Simulation summary

[r²SCAN+rVV10] Li2MgGeBr6 (R3): cell volume per atom = 25 Å^3/atom
[r²SCAN] YCoSn (Pnma): cell volume per atom = 21 Å^3/atom
[r²SCAN+rVV10] LiScBr4 (P2/c): cell volume per atom = 27 Å^3/atom
[r²SCAN+rVV10] HgAlSbTe (R3m): cell volume per atom = 32 Å^3/atom
[r²SCAN] Ta4Rh (I4/m): cell volume per atom = 17 Å^3/atom
[PET-OMat-S (machine-learned potential)] Zn2Si (Fm-3m): cell volume per atom = 17 Å^3/atom
[r²SCAN] Ca6MgGa2 (Immm): cell volume per atom = 33 Å^3/atom
[r²SCAN+rVV10] Pu2IBr3 (C2/m): cell volume per atom = 33 Å^3/atom